Simulation summary

WC-type OsB was studied in DFT-r2SCAN, where its net magnetic moment equals 0.00 μB per formula unit.
MgVF5 (space group C2/c, no. 15) was studied in r²SCAN+U, where its net magnetic moment equals 0.00 μB per formula unit.